crystal, space group, method, result
AgZnAlTe3, "P1, no. 1", r2SCAN meta-GGA, unit-cell volume (Z = 1) 180.3 Å³
VTcCl6, "P31c, no. 159", r2SCAN+rVV10, unit-cell volume (Z = 2) 347.8 Å³; volume per atom 21.74 Å³
TaW2S2Se4, "P3m1, no. 156", rev-vdW-DF2, unit-cell volume 179.7 Å³; number of formula units Z 1
C15b MgSnCu4, -, r2SCAN+SOC, unit-cell volume 341.4 Å³; number of formula units Z 4; volume per atom 14.22 Å³
TlAs2O6, "P-31m, no. 162", r2SCAN meta-GGA, unit-cell volume (Z = 2) 229.0 Å³
TiV4W, "F-43m, no. 216", r2SCAN meta-GGA, unit-cell volume 342.7 Å³; number of formula units Z 4
TlBa2AcO5, "Cmc21, no. 36", r2SCAN meta-GGA, unit-cell volume (Z = 4) 709.6 Å³; volume per atom 19.71 Å³
Sr2RuH4, "Cmcm, no. 63", r2SCANh, unit-cell volume 435.7 Å³; number of atoms in the cell 28
Y6Hf12Ga4N9, "C2/m, no. 12", r2SCAN meta-GGA, unit-cell volume 1012 Å³; number of atoms in the cell 62; volume per atom 16.33 Å³
In3As2Sb, "P1, no. 1", r2SCAN meta-GGA, unit-cell volume 368.1 Å³; number of atoms in the cell 12
KPdF3, "Pm-3m, no. 221", r2SCAN meta-GGA, unit-cell volume 76.12 Å³; number of atoms in the cell 5
RuNiSi3, "I4mm, no. 107", DFT (PBE), unit-cell volume 126.8 Å³; number of atoms in the cell 10; volume per atom 12.68 Å³
Ta3V2W, "Cmmm, no. 65", MS1, unit-cell volume 190.3 Å³; number of atoms in the cell 12
MoReS2Te2, "Imm2, no. 44", DFT (PBE), unit-cell volume 537.5 Å³; number of formula units Z 4; volume per atom 22.39 Å³
ordered In0.75Ga0.25P0.5Sb0.5, "Pmm2, no. 25", r2SCAN meta-GGA, unit-cell volume 229.4 Å³; number of atoms in the cell 8
CsCd4Al5Te12, "P1, no. 1", HSE06+D3, unit-cell volume 703.3 Å³; number of formula units Z 1
Lu2B2N, "R-3m, no. 166", r2SCAN meta-GGA, "unit-cell volume (hexagonal axes, 15 atoms) 179.4 Å³; volume per atom 11.96 Å³"
Zr3HfO8, "Pmmm, no. 47", r2SCAN meta-GGA, unit-cell volume 130.9 Å³; number of formula units Z 1
Mg2ZrPb, "P4/mmm, no. 123", HSE06 hybrid DFT, unit-cell volume 87.57 Å³; number of formula units Z 1
KMgVO4, Cmcm, r2SCAN meta-GGA, unit-cell volume 372.1 Å³; number of atoms in the cell 28
Th2AsN2, "P-3m1, no. 164", r2SCAN+rVV10, unit-cell volume (5 atoms) 102.8 Å³
Zn3MoO6, "P-421m, no. 113", r2SCAN meta-GGA, unit-cell volume 234.4 Å³; number of atoms in the cell 20
Fe2Co3Ag3, Pmmm, EAM (force field), unit-cell volume 110.6 Å³; number of atoms in the cell 8
TaTe2, "P63/mmc, no. 194", PBE+D3(BJ), unit-cell volume (6 atoms) 154.8 Å³; volume per atom 25.81 Å³
NaSeO4, "P-1, no. 2", r2SCAN meta-GGA, unit-cell volume (Z = 2) 169.6 Å³; volume per atom 14.13 Å³
LaPtAuGa2, "P4/nmm, no. 129", PET-OMAD-S (machine-learned potential), unit-cell volume 197.6 Å³; number of formula units Z 2
Sn2SiHfO8, "Pmmm, no. 47", DFT (PBEsol), unit-cell volume (Z = 1) 135.4 Å³
SnSSe, "R3m, no. 160", DFT-LDA, "unit-cell volume (hexagonal axes, Z = 3) 194.8 Å³; volume per atom 21.65 Å³"
TaAsO5, "P4/nmm, no. 129", optPBE-vdW, unit-cell volume 185.1 Å³; number of atoms in the cell 14; volume per atom 13.22 Å³
Y3TaN4, "C2/c, no. 15", r2SCAN meta-GGA, unit-cell volume (Z = 4) 422.7 Å³; volume per atom 13.21 Å³
Ga3AlP2Bi2, "R3m, no. 160", r2SCAN meta-GGA, unit-cell volume (hexagonal axes) 621.4 Å³; number of formula units Z 3
FeIrPt6, "I4/mmm, no. 139", PET-OMat-S (machine-learned potential), unit-cell volume (Z = 2) 241.3 Å³